Q: What does r2SCAN give for MgMoAl$_{2}$ intermetallic in I4/mmm?
A: The theoretical density is 4.63 g/cm^3, the cohesive energy per atom is 3.83 eV atom⁻¹ and the density of states at the Fermi level is 0.047 per eV per atom.

Q: What does r2SCAN give for As$_{3}$LiSi$_{2}$ in Cc?
A: The theoretical density is 3.73 g/cm^3, the energy above the convex hull of competing phases is 32 meV per atom and the cohesive energy per atom is 3.52 eV atom⁻¹.

Task: estimate the r2SCAN result for the rhodium boride Rh$_{2}$B in Pnma.
Answer: theoretical density 10.45 g/cm^3, energy above the convex hull of competing phases 83 meV per atom, cohesive energy per atom 5.92 eV atom⁻¹ and density of states at the Fermi level 0.77 per eV per atom

Q: What does r2SCAN+rVV10 give for Br$_{3}$IMo in P2/m?
A: The theoretical density is 4.63 g/cm^3, the energy above the convex hull of competing phases is 46 meV per atom and the cohesive energy per atom is 2.95 eV atom⁻¹.

Q: What does r2SCAN give for Li$_{2}$P$_{2}$Si in P-4m2?
A: The theoretical density is 2.18 g/cm^3, the cohesive energy per atom is 3.40 eV atom⁻¹ and the density of states at the Fermi level is 0.15 per eV per atom.

Q: What does r2SCAN+rVV10 give for ScAsO3 in R-3?
A: The theoretical density is 3.87 g/cm^3 and the cohesive energy per atom is 5.72 eV atom⁻¹.

Q: What does r2SCAN give for Ca3EuN2H2 in R-3m?
A: The theoretical density is 3.81 g/cm^3, the energy above the convex hull of competing phases is 141 meV per atom, the cohesive energy per atom is 3.64 eV atom⁻¹ and the density of states at the Fermi level is 0.43 per eV per atom.

Q: What does r2SCAN give for LiRh2B2 in Fddd?
A: The theoretical density is 5.78 g/cm^3, the cohesive energy per atom is 5.30 eV atom⁻¹ and the density of states at the Fermi level is 0.185 per eV per atom.

Q: What does PBE give for the cesium potassium gadolinium sulfide Cs$_{4}$KGdS$_{4}$ in I-4?
A: The theoretical density is 3.57 g/cm^3, the energy above the convex hull of competing phases is 54 meV per atom and the cohesive energy per atom is 3.29 eV atom⁻¹.

Q: What does r2SCAN give for FLiOV in P4/mmm?
A: The theoretical density is 4.08 g/cm^3, the energy above the convex hull of competing phases is 166 meV per atom and the cohesive energy per atom is 5.03 eV atom⁻¹.

Q: What does r2SCAN give for the potassium gold silicide KAu$_{4}$Si in Cmcm?
A: The theoretical density is 10.72 g/cm^3, the cohesive energy per atom is 3.38 eV atom⁻¹ and the density of states at the Fermi level is 0.31 per eV per atom.

Q: What does PBE give for KTaN2 in R-3m?
A: The theoretical density is 7.40 g/cm^3, the energy above the convex hull of competing phases is 134 meV per atom and the cohesive energy per atom is 5.68 eV atom⁻¹.

Q: What does r2SCAN give for the hafnium cobalt arsenide HfCoAs in F-43m?
A: The theoretical density is 10.81 g/cm^3, the energy above the convex hull of competing phases is -50 meV per atom and the cohesive energy per atom is 5.47 eV atom⁻¹.

Task: estimate the r2SCAN result for Ge$_{3}$N$_{4}$ in P3m1.
Answer: theoretical density 5.87 g/cm^3 and cohesive energy per atom 4.13 eV atom⁻¹
Measurements on Ge3N4 (hexagonal) find a density of 5.25 g/cm³ (powder, 298 K).

Q: What does r2SCAN+rVV10 give for Cs4FeTe2I2 in Immm?
A: The theoretical density is 4.48 g/cm^3, the energy above the convex hull of competing phases is 46 meV per atom and the cohesive energy per atom is 3.02 eV atom⁻¹.

Q: What does r2SCAN give for the lead lanthanum cobalt oxide PbLa$_{2}$CoO$_{6}$ in P2$_{1}$/c?
A: The theoretical density is 7.76 g/cm^3, the energy above the convex hull of competing phases is 99 meV per atom and the cohesive energy per atom is 5.65 eV atom⁻¹.

Q: What does r2SCAN give for the titanium telluride Ti$_{3}$Te in Pm-3m?
A: The theoretical density is 6.36 g/cm^3, the energy above the convex hull of competing phases is 107 meV per atom, the cohesive energy per atom is 4.41 eV atom⁻¹ and the density of states at the Fermi level is 0.87 per eV per atom.

Q: What does r2SCAN give for NiPS in Pmn2$_{1}$?
A: The theoretical density is 4.63 g/cm^3, the energy above the convex hull of competing phases is 31 meV per atom, the cohesive energy per atom is 4.09 eV atom⁻¹ and the density of states at the Fermi level is 0.49 per eV per atom.

Q: What does r2SCAN give for ordered Mg$_{0.5}$Cd$_{0.5}$ in P-6m2 (spin-restricted)?
A: The theoretical density is 5.29 g/cm^3, the cohesive energy per atom is 1.45 eV atom⁻¹ and the density of states at the Fermi level is 0.30 per eV per atom.

Q: What does r2SCAN give for the scandium fluoride ScF$_{3}$ in P6/mmm?
A: The theoretical density is 2.37 g/cm^3, the energy above the convex hull of competing phases is 9 meV per atom and the cohesive energy per atom is 5.91 eV atom⁻¹.
Experiment gives ScF3 (Pm-3m) a density of 2.53 g/cm³ (293 K) and a cohesive energy of 5.86 eV per atom (heats of formation).

Q: What does r2SCAN+U give for Ruddlesden–Popper O$_{7}$Sr$_{3}$V$_{2}$?
A: The theoretical density is 5.24 g/cm^3 and the energy above the convex hull of competing phases is 8 meV per atom.

Task: estimate the r2SCAN result for VMnCo3Al in P3m1.
Answer: theoretical density 7.32 g/cm^3 and cohesive energy per atom 4.63 eV atom⁻¹

Q: What does r2SCAN+rVV10 give for the beryllium telluride BeTe in F-43m?
A: The theoretical density is 5.06 g/cm^3 and the cohesive energy per atom is 3.66 eV atom⁻¹.
In the lab, it shows a density of 5.1 g/cm³ (zincblende) and a cohesive energy of 661 kJ/mol (heats of formation).

Task: estimate the PBE result for the magnesium nickel germanide MgNi$_{2}$Ge$_{2}$ in I4/mmm.
Answer: theoretical density 6.08 g/cm^3, energy above the convex hull of competing phases 103 meV per atom, cohesive energy per atom 3.93 eV atom⁻¹ and density of states at the Fermi level 0.54 per eV per atom

Task: estimate the r2SCAN result for CoCr2Se4 in Fd-3m.
Answer: theoretical density 5.57 g/cm^3, energy above the convex hull of competing phases -31 meV per atom and cohesive energy per atom 3.83 eV atom⁻¹

Task: estimate the r2SCAN result for the calcium magnesium phosphide CaMgP$_{2}$ in R-3m.
Answer: theoretical density 2.54 g/cm^3, energy above the convex hull of competing phases 474 meV per atom, cohesive energy per atom 3.24 eV atom⁻¹ and density of states at the Fermi level 0.50 per eV per atom

Q: What does r2SCAN give for the silver selenide Ag$_{2}$Se in P4$_{2}$/m?
A: The theoretical density is 6.63 g/cm^3, the energy above the convex hull of competing phases is 6 meV per atom and the cohesive energy per atom is 2.88 eV atom⁻¹.
In experiments on Ag2Se (P212121), the cohesive energy is 2.91 eV per atom (heats of formation). In experiments on Ag2Se (α, orthorhombic, P212121), the density is 8.25 g/cm³ (pycnometric).

Task: estimate the r2SCAN result for Nb2RuSi in Cmmm.
Answer: theoretical density 8.40 g/cm^3, cohesive energy per atom 6.20 eV atom⁻¹ and density of states at the Fermi level 1.02 per eV per atom

Task: estimate the r2SCAN result for LiTi2Si2 in P4/mbm.
Answer: theoretical density 3.52 g/cm^3, energy above the convex hull of competing phases 174 meV per atom and density of states at the Fermi level 0.51 per eV per atom

Task: estimate the r2SCAN+rVV10 result for SbSr$_{3}$Te$_{3}$Y in P4/mmm.
Answer: theoretical density 5.10 g/cm^3, energy above the convex hull of competing phases 69 meV per atom and cohesive energy per atom 4.37 eV atom⁻¹

Q: What does r2SCAN give for Mo2FeB2 in P4/mbm?
A: The theoretical density is 8.50 g/cm^3, the energy above the convex hull of competing phases is -31 meV per atom, the cohesive energy per atom is 6.11 eV atom⁻¹ and the density of states at the Fermi level is 0.38 per eV per atom.
Experimentally, Mo2FeB2 (P4/mbm) has a density of 8.441 g/cm³.

Q: What does r2SCAN give for TiRh intermetallic in Pnma?
A: The theoretical density is 8.23 g/cm^3, the cohesive energy per atom is 5.82 eV atom⁻¹ and the density of states at the Fermi level is 0.733 per eV per atom.
As measured, TiRh (phase not stated) has a density of 8.31 g/cm³.